NbRhSi [No. 62], substitutional Au on the Rh site (Au_Rh), 1 out of 8 by optB88-vdW (remark: doubtful: it includes the strain energy of another functional's geometry) => substitution energy E_sub 1.43 eV
Ru6Al5Ge [No. 65] by PBEsol => near-Fermi-level density of states (DOS, window half-width ≈ 0.4 eV) 0.679 states/eV per atom